{"compound": "Pb₀.₉₃₈Cr₀.₀₆₂S", "space_group": "#225", "system": "disordered solid solution", "method": "r2SCAN+rVV10", "⟨dNN(Pb–S)⟩ [Å]": 2.97, "⟨dNN(Cr–S)⟩ [Å]": 2.69}
{"compound": "GdTi₀.₇₅Ga₀.₂₅O₃", "space_group": "#62", "system": "disordered solid solution", "method": "r2SCAN+U", "⟨dNN(Ti–O)⟩ [Å]": 2.05, "⟨dNN(Ga–O)⟩ [Å]": 2.00}
{"compound": "Bi₂Te₂Se₀.₄₆₇S₀.₅₃₃", "space_group": "#166", "system": "disordered solid solution", "method": "r2SCAN+rVV10", "⟨dNN(Bi–Se)⟩ [Å]": 3.08, "⟨dNN(Bi–S)⟩ [Å]": 3.02}
{"compound": "Ge₀.₆₁₉Ti₀.₃₈₁O₂", "space_group": "#136", "system": "disordered solid solution", "method": "r2SCAN meta-GGA", "⟨dNN(Ge–O)⟩ [Å]": 1.90, "⟨dNN(Ti–O)⟩ [Å]": 1.95}
{"compound": "Ti₀.₅Mg₀.₅B₂", "space_group": "#191", "system": "disordered solid solution", "method": "r2SCAN meta-GGA", "⟨dNN(Ti–B)⟩ [Å]": 2.41, "⟨dNN(Mg–B)⟩ [Å]": 2.45}
{"compound": "Mo₀.₂₅Ge₀.₇₅O₂", "space_group": "#136", "system": "disordered solid solution", "method": "r2SCAN+U", "⟨dNN(Mo–O)⟩ [Å]": 2.01, "⟨dNN(Ge–O)⟩ [Å]": 1.90}
{"compound": "Cd0.371Mg0.629Se", "space_group": "F-43m", "system": "random alloy", "method": "r2SCAN+rVV10", "⟨dNN(Cd–Se)⟩ [Å]": 2.64, "⟨dNN(Mg–Se)⟩ [Å]": 2.57}
{"compound": "Y₀.₂₃₈La₀.₇₆₂OF", "space_group": "#129", "system": "disordered solid solution", "method": "r2SCAN meta-GGA", "⟨dNN(Y–O)⟩ [Å]": 2.27, "⟨dNN(Y–F)⟩ [Å]": 2.55, "⟨dNN(La–O)⟩ [Å]": 2.38, "⟨dNN(La–F)⟩ [Å]": 2.61}
{"compound": "Cu₀.₂₅Ag₀.₇₅GaS₂", "space_group": "#122", "system": "disordered solid solution", "method": "r2SCAN meta-GGA", "⟨dNN(Cu–S)⟩ [Å]": 2.34, "⟨dNN(Ag–S)⟩ [Å]": 2.54}
{"compound": "Ti₀.₁Zr₀.₉S₃", "space_group": "#11", "system": "disordered solid solution", "method": "r2SCAN+rVV10", "⟨dNN(Ti–S)⟩ [Å]": 2.54, "⟨dNN(Zr–S)⟩ [Å]": 2.64}
{"compound": "Ta0.5Zr0.5Ir3", "space_group": "Pm-3m", "system": "random alloy", "method": "r2SCAN meta-GGA", "⟨dNN(Ta–Ir)⟩ [Å]": 2.76, "⟨dNN(Zr–Ir)⟩ [Å]": 2.80}
{"compound": "CuGaS₀.₇₅Se₁.₂₅", "space_group": "#122", "system": "disordered solid solution", "method": "r2SCAN meta-GGA", "⟨dNN(Cu–S)⟩ [Å]": 2.29, "⟨dNN(Cu–Se)⟩ [Å]": 2.42, "⟨dNN(Ga–S)⟩ [Å]": 2.32, "⟨dNN(Ga–Se)⟩ [Å]": 2.42}
{"compound": "Gd₂Si₀.₃₇₅Ge₀.₆₂₅O₅", "space_group": "#14", "system": "disordered solid solution", "method": "r2SCAN meta-GGA", "⟨dNN(Si–O)⟩ [Å]": 1.64, "⟨dNN(Ge–O)⟩ [Å]": 1.75}
{"compound": "YV₀.₇₅Al₀.₂₅O₃", "space_group": "#62", "system": "disordered solid solution", "method": "r2SCAN+U", "⟨dNN(V–O)⟩ [Å]": 2.01, "⟨dNN(Al–O)⟩ [Å]": 1.93}
{"compound": "Sc₀.₉₃₈In₀.₀₆₂N", "space_group": "#225", "system": "disordered solid solution", "method": "r2SCAN meta-GGA", "⟨dNN(Sc–N)⟩ [Å]": 2.25, "⟨dNN(In–N)⟩ [Å]": 2.31}
{"compound": "CaFe2Cu2Al8", "space_group": "I4/mmm", "system": "random alloy", "method": "r2SCAN meta-GGA", "mean nearest-neighbour Fe–Fe distance [Å]": 2.48, "⟨dNN(Fe–Cu)⟩ [Å]": 2.57, "⟨dNN(Fe–Al)⟩ [Å]": 2.58, "mean nearest-neighbour Cu–Cu distance [Å]": 2.54, "⟨dNN(Cu–Al)⟩ [Å]": 2.62}